Task: estimate the r²SCAN result for a phosphorus interstitial in β-Nb2C (space group P-31m, #162).
Answer: change of the cell's net moment with one P atom added 0.00 μB